Computed values

formula; functional; remark; result
P3221 CaIr2P2(10-10) on P42/mnm SnO2(110); r2SCAN+rVV10 with HSE06 band edges; -; "VBO (film − the substrate) 3.16 eV; CBO (film − the substrate) 0.978 eV"
MnTe(101̄0) [P6₃/mmc]/NaYS₂(0001) [R3̄m] interface; r2SCAN+rVV10 with HSE06 band edges; -; "VBO (film − the substrate) -0.512 eV; CBO (film − the substrate) -2.63 eV"
P21/m V2O5(001) on Pnma MoO3(100); r2SCAN+rVV10 with HSE06 band edges; -; "VBO (film − the substrate) -0.29 eV; CBO (film − the substrate) -0.66 eV"
Pnna SnWO4(010) on Fd-3m ZnAl2O4(111); r2SCAN+rVV10 with HSE06 band edges; -; "VBO (film − the substrate) 1.78 eV; CBO (film − the substrate) -2.48 eV"
CuBr(110) [F4̄3m]/Ga₂AsP(100) [P4̄m2] [zincblende (110)] interface; r2SCAN+rVV10 with HSE06 band edges; -; "VBO (film − the substrate) -0.492 eV; CBO (film − the substrate) -0.0648 eV"
CdSe(101̄0) [P6₃mc]/CdS(111)A [F4̄3m] interface; r2SCAN+rVV10 with HSE06 band edges; -; "VBO (film − the substrate) 0.610 eV; CBO (film − the substrate) -0.0424 eV"
ZnAl₂S₄(100) [Fd3̄m]/TaON(100) [P2₁/c] interface; r2SCAN+rVV10 with HSE06 band edges; -; "VBO (film − the substrate) 0.658 eV; CBO (film − the substrate) 0.993 eV"
R-3 In6WO12(0001) on P63/mmc WSe2(0001); r2SCAN+rVV10 with HSE06 band edges; -; "VBO (film − the substrate) -2.33 eV; CBO (film − the substrate) -0.0217 eV"
TiO₂(112) [I4₁/amd]/Y₃TaO₇(010) [C222₁] interface, coincidence cell 2; r2SCAN+rVV10 with HSE06 band edges; -; "VBO (film − the substrate) -1.07 eV; CBO (film − the substrate) -2.54 eV"
Sn₂S₃(001) [Pnma]/Ca₂PI(0001) [R3̄m] interface; r2SCAN+rVV10 with HSE06 band edges; -; "VBO (film − the substrate) 0.13 eV; CBO (film − the substrate) -0.98 eV"
Ba₃V₂O₈(011̄2) [R3̄m]/Sb₂S₃(100) [Pnma] interface; r2SCAN+rVV10 with HSE06 band edges; -; "VBO (film − the substrate) -2.18 eV; CBO (film − the substrate) 1.38 eV"
Ca₂SiO₄(100) [Pnma]/MgGeN₂(100) [Pna2₁] interface; r2SCAN+rVV10 with HSE06 band edges; -; "VBO (film − the substrate) -1.57 eV; CBO (film − the substrate) 0.189 eV"
Li₂Se(111) [Fm3̄m]/KBrO₃(112̄0) [R3m] interface; r2SCAN+rVV10 with HSE06 band edges; -; "VBO (film − the substrate) 2.30 eV; CBO (film − the substrate) 1.19 eV"
R-3m YOF(0001) on F-43m AlP(111)A; r2SCAN+rVV10 with HSE06 band edges; -; "VBO (film − the substrate) -3.25 eV; CBO (film − the substrate) 1.15 eV"
RbTbS₂(0001) [R3̄m]/InPO₄(010) [Cmcm] interface; r2SCAN+rVV10 with HSE06 band edges; 4f levels left out; "VBO (film − the substrate) 3.90 eV; CBO (film − the substrate) 2.50 eV"
SrO₂(001) [I4/mmm]/XeF₂(101) [I4/mmm] interface; r2SCAN+rVV10 with HSE06 band edges; -; "VBO (film − the substrate) 2.01 eV; CBO (film − the substrate) 2.84 eV"
MgGeP₂(110) [I4̄2d]/AgGaSe₂(110) [I4̄2d] interface, coincidence cell 2; r2SCAN+rVV10; this method missed its lab check; "VBO (film − the substrate) -0.14 eV; CBO (film − the substrate) 0.72 eV"
LiRhO₂(0001) [R3̄m]/Ta₃N₅(001) [Cmcm] interface; r2SCAN+rVV10 with HSE06 band edges; -; "VBO (film − the substrate) -0.628 eV; CBO (film − the substrate) 0.519 eV"
PdS(101) [P4₂/m]/BN(110) [F4̄3m] interface; r2SCAN+rVV10 with HSE06 band edges; -; "VBO (film − the substrate) 1.08 eV; CBO (film − the substrate) -3.83 eV"
F-43m InSb(111)A on R3m MoS2(0001); r2SCAN+rVV10 with HSE06 band edges; -; "VBO (film − the substrate) 0.99 eV; CBO (film − the substrate) -0.34 eV"
Ga₂AsP(100) [P4̄m2] [zincblende (110)]/Bi₂O₂Se(103) [I4/mmm] interface; r2SCAN+rVV10 with HSE06 band edges; -; VBO (film − the substrate) 0.85 eV
ZnSnP₂(110) [I4̄2d]/Si(110) [Fd3̄m] interface; r2SCAN+rVV10; not checked against measurements; "VBO (film − the substrate) -0.20 eV; CBO (film − the substrate) 0.34 eV"
PbS(100) [Fm3̄m]/ZrO₂(001) [P4₂/nmc] interface; r2SCAN+rVV10 with HSE06 band edges; -; VBO (film − the substrate) 4.43 eV
I-42m Zr3GeO8(001) on I4/m XeIF7(001); r2SCAN+rVV10 with HSE06 band edges; -; "VBO (film − the substrate) 2.24 eV; CBO (film − the substrate) 3.26 eV"